{"compound": "ordered SnS0.5Se0.5", "space_group": "R3m", "method": "HSE06", "calculated band gap [eV]": 0.59}
{"compound": "Pb3TiO5", "space_group": "P21", "method": "HSE06", "calculated band gap [eV]": 3.60}
{"compound": "LiMgAlF6", "space_group": "P321", "method": "HSE06", "calculated band gap [eV]": 10.51}
{"compound": "MgLu2SiO6", "space_group": "R-3", "method": "HISS", "calculated band gap [eV]": 7.99}
{"compound": "RbKPb2As2 (rubidium potassium lead arsenide)", "space_group": "P3m1", "method": "HSE06", "calculated band gap [eV]": 0.65}
{"compound": "In4B2P5Sb", "space_group": "P3m1", "method": "r2SCAN", "calculated band gap [eV]": 0.00}
{"compound": "AgCm3SnS7", "space_group": "P63", "method": "r2SCAN", "calculated band gap [eV]": 1.95}
{"compound": "Hg2CdTe2Se", "space_group": "Cmc21", "method": "HSE06+D3", "calculated band gap [eV]": 0.56}
{"compound": "GaS2", "space_group": "P-1", "method": "HSE06", "calculated band gap [eV]": 2.17}
{"compound": "BaSrAg2Zn2 intermetallic", "space_group": "P-3m1", "method": "HSE06", "calculated band gap [eV]": 0.00}
{"compound": "MgCd2ZnSe4", "space_group": "I-4", "method": "DD-r²SCANH with spin-orbit coupling", "calculated band gap [eV]": 2.56}
{"compound": "LuMn6Se8", "space_group": "Fm-3m", "system": "-1% uniaxial strain along [111]", "method": "HSE06", "remark": "not the ground state", "calculated band gap [eV]": 0.00}
{"compound": "YSc3O6 (yttrium scandium oxide)", "space_group": "P21/m", "method": "HSE06", "calculated band gap [eV]": 4.27}
{"compound": "AlIn3N2PAs", "space_group": "P1", "method": "M08-SO", "calculated band gap [eV]": 2.81}
{"compound": "Y2BiO2", "space_group": "I4/mmm", "system": "+3% uniaxial strain along [100]", "method": "HISS", "calculated band gap [eV]": 0.00, "lab value": "unstrained Y2BiO2 (I4/mmm): band gap = 0 eV (a metal, no gap)"}
{"compound": "V3Ru", "space_group": "Fm-3m", "system": "(110) surface, 10.4 Å film", "method": "HSE06", "calculated band gap [eV]": 0.00}
{"compound": "Sc3In3GaN7 (scandium indium gallium nitride)", "space_group": "R3m", "method": "r²SCAN0", "calculated band gap [eV]": 3.17}
{"compound": "Ruddlesden–Popper NaNdTiO4", "space_group": "P4/nmm", "method": "HSE06", "remark": "4f levels left out", "calculated band gap [eV]": 4.28}
{"compound": "TiTaMo2 intermetallic", "space_group": "P4mm", "system": "(110) surface plane, 11.1 Å thick film", "method": "PBEsol", "calculated band gap [eV]": 0.00}
{"compound": "Nb3GeO6", "space_group": "P6322", "method": "optPBE-vdW", "calculated band gap [eV]": 0.00}
{"compound": "CdAlBiTe", "space_group": "R3m", "method": "GW (G0W0@r²SCAN)", "calculated band gap [eV]": 0.79}
{"compound": "Sr3In2O4Te2", "space_group": "R-3m", "system": "external pressure of 6 GPa", "method": "HSE06+D3(BJ)", "remark": "doubtful: it relaxed to a cell whose proportions differ from the given one's by over 8%", "calculated band gap [eV]": 0.00}
{"compound": "YSn2 intermetallic", "space_group": "Cmmm", "method": "r2SCAN", "calculated band gap [eV]": 0.00}
{"compound": "Fe3Pd2", "space_group": "P4/mmm", "method": "r2SCAN", "calculated band gap [eV]": 0.00}
{"compound": "K2SiAsP", "space_group": "Ima2", "system": "-1.6% uniaxial deformation along [001]", "method": "r²SCAN50", "calculated band gap [eV]": 4.04}
{"compound": "ZrCoBi intermetallic", "space_group": "F-43m", "method": "HSE06", "calculated band gap [eV]": 1.31}
{"compound": "C2Cl4N3P", "space_group": "Cmcm", "system": "external pressure of 6 GPa", "method": "DD-PBE0", "calculated band gap [eV]": 5.47}
{"compound": "V3Si (vanadium silicide)", "space_group": "P4/mmm", "method": "LDA", "calculated band gap [eV]": 0.00, "lab value": "V3Si (Pm-3n): band gap = 0 eV (a metal, no gap)"}
{"compound": "Fe4SnAs12", "space_group": "Im-3", "method": "r2SCAN", "calculated band gap [eV]": 0.00}
{"compound": "NbTe3", "space_group": "Cmcm", "method": "r²SCAN+rVV10", "calculated band gap [eV]": 0.00}
{"compound": "Cd2La2CuAgP4", "space_group": "Cm", "system": "with the lattice vectors of Mg2La2CuAgP4", "method": "HSE06", "calculated band gap [eV]": 0.83}
{"compound": "Ti7Te12 (titanium telluride)", "space_group": "P-1", "method": "HSE06", "calculated band gap [eV]": 0.00}